tetragonal VTe (space group P4/nmm) by r2SCAN+rVV10 => one-dimensional r.m.s. amplitude of vibration of vanadium atoms at 0 K 0.044 Å, one-dimensional r.m.s. amplitude of vibration of tellurium atoms at 0 K 0.040 Å
tetragonal VWO$_{5}$ (space group P4/n) by r2SCAN+U+rVV10 => formation energy from the elements -2.26 eV per atom
hexagonal Ca$_{7}$H$_{12}$Cl$_{2}$ (space group P$\bar{6}$) by r2SCAN meta-GGA => convex hull distance ΔE$_{hull}$ 0.0 meV per atom, E$_{coh}$ per atom 3.14 eV per atom, calculated density 2.20 g/cm^3
monoclinic Cu$_{2}$Mn$_{3}$O$_{8}$ (space group C2/m) by HSE06 hybrid DFT => theoretical electronic band gap 2.46 eV
monoclinic La$_{2}$AuSn$_{2}$ (space group C2/m), (20$\bar{1}$) face, outermost layer La, subsurface LaSn by r2SCAN meta-GGA => direction-averaged surface stress (tensile positive) 0.5 N/m
orthorhombic KAgCu$_{2}$Cl$_{4}$ (space group I222) by r2SCAN meta-GGA => r2SCAN E$_{g}$ w/o SOC 2.01 eV
orthorhombic Ba$_{4}$In$_{6}$O$_{13}$ (space group Iba2), hole carriers by r2SCAN + SOC (remark: The undoped crystal's own electrons and holes change the coefficient by 10 μV/K or more up to 10¹⁸ per cm³ at 900 K, and the second set's often at heavier doping and lower temperature too. Those values hang on the gap, and on giving electrons and holes the same relaxation time. r2SCAN usually makes a gap too narrow. HSE06 gives these bands a gap of 1.65 eV) => thermopower at 900 K for a doping level of 1e+18 cm⁻³ 498 μV/K, thermopower at 900 K for a doping level of 1e+19 cm⁻³ 397 μV/K, thermopower at 900 K for a doping level of 1e+20 cm⁻³ 201 μV/K, thermopower at 900 K for a doping level of 1e+21 cm⁻³ 41 μV/K
Ga4As3P (space group P-43m) by G0W0@r2SCAN (with r2SCAN's spin-orbit coupling added) => theoretical minimum direct band gap (G0W0+SOC) 1.71 eV, theoretical minimum direct gap minus fundamental gap from G0W0 with spin-orbit coupling 0.00 eV
trigonal LiMgAlH$_{6}$ (space group P321) by r2SCAN meta-GGA => refractive index for light polarized perpendicular to the c axis 1.947, n$_{c}$ 1.913
non-crystalline InO (atomic ratio In:O = 40:60), Eu replacing In (Eu$_{In}$) by HSE06 hybrid DFT (remark: this method failed its lab check; a learned potential made the glass; the carrier often lies away from the defect) => site-to-site spread (1σ) of the (+1/0) transition level above the valence band maximum 0.24 eV
tetragonal Cs$_{2}$SnF$_{4}$ (space group I4/mmm) by r2SCAN meta-GGA => bulk modulus B$_{0}$ 34 GPa
cubic HoMn$_{2}$ (space group Fd$\bar{3}$m) by r2SCAN meta-GGA => ratio of absorption cross-section to particle volume for a small sphere suspended in water at wavelengths of 400 to 700 nm 19 μm²/μm³, ratio of absorption cross-section to particle volume for a small sphere suspended in water at wavelengths of 700 to 1350 nm 4.9 μm²/μm³
Sr4BiO(PO4)3 (space group P21/m) by r2SCAN meta-GGA (remark: has imaginary modes) => total (electronic + ionic) dielectric constant 11.4
hexagonal Sc$_{2}$SbBi (space group P6$_{3}$/mmc) by r2SCAN meta-GGA => lattice parameter a 4.210 Å, lattice parameter c 13.82 Å, calculated density 6.588 g/cm^3, ⟨d$_{NN}$⟩ 2.961 Å, minimum distance from Sb to its nearest neighbors 2.940 Å, maximum first-shell bond length around antimony 2.940 Å
tetragonal Ba$_{4}$SnP$_{4}$ (space group P4$_{2}$/nmc) by r2SCAN+rVV10 => VBM-referenced center of mass of the occupied P 3p partial DOS -1.23 eV
La3BeCrS7 (space group P63) by r2SCAN meta-GGA => max. phonon frequency 545 cm-1, highest zone-center longitudinal optical phonon frequency 535 cm-1, arithmetic mean of the phonon frequencies 218 cm-1, Debye temperature from the mean phonon frequency 418 K, maximum phonon gap 130 cm-1, zero-point vibrational energy (ZPVE) 40.5 meV per atom
La2Rh3PdSb4 (space group P-4m2) by r2SCAN meta-GGA => partial DOS of La 5d states at E$_{F}$ per eV and La atom 0.64, partial DOS of La 4f states at E$_{F}$ per eV and La atom 0.12, partial DOS of Rh 4d states at E$_{F}$ per eV and Rh atom 0.65, partial DOS of Pd 4d states at E$_{F}$ per eV and Pd atom 0.32, partial DOS of Sb 5s states at E$_{F}$ per eV and Sb atom 0.073, partial DOS of Sb 5p states at E$_{F}$ per eV and Sb atom 0.34
monoclinic TlAgPSe$_{3}$ (space group P2$_{1}$/c) by r2SCAN+rVV10 => Se 4p orbital occupancy per atom 4.5, VBM-referenced center of mass of the occupied Se 4p partial DOS -2.73 eV
cubic RuSeS (space group P2$_{1}$3) by r2SCAN meta-GGA => constant-volume specific heat capacity at 298 K 0.309 J g⁻¹ K⁻¹
hexagonal AlB$_{2}$ (space group P6/mmm) by r2SCAN meta-GGA => calculated density 3.183 g/cm^3, ⟨d$_{NN}$⟩ 1.945 Å, lattice parameter a 2.995 Å, lattice parameter c 3.263 Å, average nearest-neighbor distance around Al (CN = 12) 2.378 Å; vs expt.: density = 3.16 g/cm³, a = 3.006, c = 3.247 Å (AlB2 type)
monoclinic Sr$_{3}$IrSn$_{3}$ (space group C2/m) by r2SCAN meta-GGA => modulus of rigidity (G) 24.0 GPa, Young modulus 61.4 GPa, Poisson ratio (ν) 0.28, calculated density 6.36 g/cm^3, bulk modulus B 45.9 GPa, universal anisotropy index A^U 0.40
rhombohedral La$_{8}$SbP$_{3}$Te$_{4}$ (space group R$\bar{3}$m) by r2SCAN meta-GGA => lattice parameter a 8.893 Å, lattice parameter c 22.39 Å
La2Cu2In (space group Pbam) by r2SCAN meta-GGA => plasma frequency 2.62 eV, RMS Fermi velocity 2.84 ×10⁵ m/s, bulk resistivity × electron mean free path 21.7 ×10⁻¹⁶ Ω m², min. plasma freq. 2.07 eV, max. plasma freq. 3.25 eV, ρλ product along the best axis 15.3 ×10⁻¹⁶ Ω m²
hexagonal SrAuAs (space group P6$_{3}$/mmc) by r2SCAN meta-GGA => plasma frequency 1.25 eV, RMS Fermi velocity 6.93 ×10⁵ m/s, bulk resistivity × electron mean free path 237 ×10⁻¹⁶ Ω m², min. plasma freq. 0.43 eV, max. plasma freq. 1.51 eV, ρλ product along the best axis 170 ×10⁻¹⁶ Ω m²
orthorhombic FeSO$_{3}$ (space group Pnma) by r2SCAN+U and HSE06 => highest polar LO phonon frequency 989 cm-1
tetragonal RuCoCu$_{2}$Al$_{4}$ (space group P4mm), Sn replacing Al (Sn$_{Al}$) (next to 6 Al, 4 Co and 4 Cu), 1 in 16 by r2SCAN meta-GGA => density of states N(E) averaged over approximately E$_{F}$ ± 0.4 eV 0.263 states/eV per atom, spin polarisation near the Fermi level 2.62 %, cell spin magnetic moment 2.105 Bohr magnetons, maximum local spin moment 0.788 Bohr magnetons
monoclinic RbZrS$_{2}$F (space group P2$_{1}$/m), at 300 K by r2SCAN+rVV10 => third-order anharmonic force in classically sampled thermal configurations as a percent of the harmonic force 21, four-phonon scattering as a percentage of all scattering of heat-carrying phonons 15, percentage contribution of tunneling to thermal conductivity 11
tetragonal SrCuPF (space group P4/nmm), on the lattice of SrCuAsF by PET-MAD-S 1.6 (machine-learned potential) => lowest ω$_{opt}$(Γ) (< 0 if imaginary) 72.89 cm-1
monoclinic TaMo$_{2}$Te$_{6}$ (space group C2/m) by r2SCAN+rVV10 => partial DOS of Ta 5d states at E$_{F}$ per eV and Ta atom 0.18, partial DOS of Mo 4d states at E$_{F}$ per eV and Mo atom 0.44, partial DOS of Te 5s states at E$_{F}$ per eV and Te atom 0.004, partial DOS of Te 5p states at E$_{F}$ per eV and Te atom 0.13
orthorhombic Sr$_{3}$Cu$_{4}$Ge$_{4}$ (space group Immm), (114) face by r2SCAN meta-GGA => surface energy per unit area 0.74 J m⁻²
CsPaGeO5 (space group C2/c) by r2SCAN meta-GGA => density of states effective mass for electrons 32 m_e, effective conduction band density of states (300 K) 4.5e+21 cm^-3, splitting between the lowest and second-lowest conduction bands 0.00 eV, effective mass of a hole (m*$_{h}$) 2.3 m_e, effective hole mass for density of states calculations 4.3 m_e, hole effective density of states (Nv) at 300 K 2.2e+20 cm^-3
tetragonal Sr$_{4}$As$_{2}$O (space group I4/mmm) by an estimate of Ce³⁺'s light (r2SCAN+U ΔSCF and a learned potential's force constants) => estimated Ce³⁺ Stokes shift 0.19 eV, estimated PL linewidth of each Ce(III) doublet component at T = 300 K 175 meV